Computed values

rhombohedral Co1 In2 O6 Sn1 (R3, no. 146) was studied in HSE, where its electronic permittivity equals 4.16, its refractive index equals 2.04, its birefringence equals 0.056, its reflectance below the gap equals 0.117 and its electronic polarisability equals 14.8 Å³ per formula unit.
Gd3NiAlS7 (P63) was studied in r²SCAN, where its energy of formation equals -1.84 eV per atom.
Within r²SCAN+rVV10 with HSE06 band edges, Te vacancy in MgZnTeSe (R3m) (in the growth that favours it most) is found to have a formation energy with Fermi level in mid gap of 2.66 eV.
rock salt CrN (Fm-3m, no. 225) (on the r2SCAN structure) was studied in mTASK, where its calculated band gap equals 0.35 eV.
Within r²SCAN+rVV10 with HSE06 band edges, the triclinic HfZrO4(110) [baddeleyite (110)]/trigonal Te(10-10) heterointerface is found to have a valence offset (film less substrate) of -2.38 eV and a conduction offset (film less substrate) of 2.58 eV.
Al on Zn's site in LaYZn2As2O2 (P4mm) was studied in r²SCAN with HSE06 band edges, where its transition level above valence band (+1/0) equals 1.57 eV and its transition level below conduction band (+1/0) equals 0.01 eV.
orthorhombic Ca1 La1 Pt10 (Pmmm, no. 47) was studied in r²SCAN, where its states at the Fermi level equals 0.64 per eV per atom.
Within r²SCAN, monoclinic S1 Sc6 Se5 (C2/m, no. 12) is found to have a wavelength (dip in reflectance) of 430 nm and a reflectance (dip in reflectance) of 9 %.
rhombohedral Li4 O3 (R3m, no. 160) was studied in r²SCAN, where its size of the spin polarisation at Fermi level equals 22 %.
A Sb antisite on the Bi site (SbBi) in triclinic Bi3 O7 Sb1 (P-1, no. 2) (site 2i at 0.26 0.5 0.88, in the growth that favours it most) was studied in r²SCAN with HSE06 band edges (remark: further charges may be stable), where its formation energy with Fermi level in mid gap equals 0.19 eV.
Within MACE-MPA-0+D3(BJ) (machine-learned potential), tetragonal Ag1 In1 Mn2 Te4 (I-42m, no. 121) is found to have a lowest optical phonon at the zone centre (negative if imaginary) of 34.91 cm⁻¹.
Substitutional F on the O site (FO) in orthorhombic N2 O3 Ti3 (Cmcm, no. 63) (site 8f at 0 0.04 0.12) was studied in r²SCAN with HSE06 band edges (remark: further charges may be stable), where its transition level above valence band (+1/0) equals 2.72 eV and its transition level below conduction band (+1/0) equals 0.01 eV.
amorphous 88.3HfO2–11.7Ta2O5 (mol%) was studied in r²SCAN+rVV10 (remark: a learned potential made the glass), where its harmonic heat capacity (500 K) equals 0.324 J/(g K) and its harmonic heat capacity (600 K) equals 0.335 J/(g K).
Within r²SCAN, Sr2WTiO6 (C2/m) is found to have a volume of 12.4 Å³ per atom.
Within r²SCAN+rVV10, tetragonal Ir1 La5 Se4 (I4/mmm, no. 139) is found to have a unscreened plasma energy of free electrons of 3.05 eV, a least unscreened plasma energy over polarisations of 1.98 eV, a lowest plasmon of 11.34 eV, a sunlight absorbed by an opaque piece of 58 %, a daylight through a 10 nm film of 62 % and a width of hyperbolic range of 0.00 eV.
monoclinic I6 Li1 Mn2 (C2/m, no. 12) was studied in r²SCAN+rVV10, where its density equals 4.95 g/cm³, its energy above competing phases equals 45 meV/atom, its cohesive energy equals 2.72 eV/atom and its states at Fermi level equals 0.48 per eV per atom.